With DFT (r2SCAN), we obtain for SrIrSi2 [Cmcm] a G of 43.2 GPa, an elastic modulus (E) of 114 GPa, a Poisson's ratio ν of 0.32, a crystallographic density Dx of 7.10 g/cc, a bulk modulus (K) of 104 GPa and an elastic anisotropy index Aᵁ of 0.31.
With DFT (r2SCAN), we obtain for AgPbSc [F-43m, no. 216] a calculated band-gap energy of 0.00 eV.
With DFT-PBEsol, we obtain for S2Se2SrY2 [P2/m, no. 10] ((1+1) SL) a calculated band-gap energy of 1.36 eV.
With DFT (r2SCAN), we obtain for AgBiS4Sn2 [P2/m, no. 10] a reflectance at a wavelength of 450 nm of 48 %, a reflectance at a wavelength of 550 nm of 54 %, a reflectance at a wavelength of 633 nm of 52 % and a reflectance at a wavelength of 650 nm of 52 %.
Calculations on LiRhS2 [R-3m, no. 166] with PET-MAD-S 1.6 (machine-learned potential) yield a lowest zone-center optical phonon frequency (negative if imaginary) of 154.2 1/cm.
With DFT (r2SCAN), we obtain for CdCu2S4Sn [Pmn21, no. 31] a unit-cell parameter a of 7.852 Å, a b of 6.720 Å and a cell parameter along the c axis of 6.430 Å.
Calculations on I4PbTl2 [C2/m, no. 12] with PET-OMat-S (machine-learned potential) yield an E_f of -0.78 eV/atom.
With r2SCAN+U, we obtain for CrO8S2 [P1, no. 1] a calculated direct band gap of 0.15 eV.
With DFT (r2SCAN), we obtain for Y2Ni9In [Cmmm] a μ_0M_s of 0.13 T and a spin polarization at the Fermi level of -45 %.
Calculations on F4Na2OV [C2/c, no. 15] with hybrid DFT (HSE06) yield a calculated direct band gap of 4.34 eV.
With DFT (r2SCAN), we obtain for La3Zn4Ga2 [C2/m] a volume per atom of 23.3 Å^3/atom.
Calculations on RuAu3Zn6 [P21/m] with DFT (r2SCAN) yield a Ru 4d electron count per atom (filled states) of 8.0, a Ru 4d-band center vs. EF (occupied states) of -1.92 eV, an Au 5d electron count per atom (filled states) of 9.8, an Au 5d-band center vs. EF (occupied states) of -5.19 eV, a Zn 3d electron count per atom (filled states) of 10 and a Zn 3d-band center vs. EF (occupied states) of -7.69 eV.